- NASICON-type NaZr2P3O12: r2SCAN meta-GGA Frohlich constant for electrons 10.3, αh 5.23, hole polaron binding energy 426 meV, effective longitudinal optical phonon frequency 75 meV
- ZnCa5O6 (space group C2/m, #12): r2SCAN meta-GGA Frohlich constant for electrons 2.73, Eb (electron polaron) 145 meV, e⁻ polaron eff. mass 0.75 m0, effective longitudinal optical phonon frequency 51 meV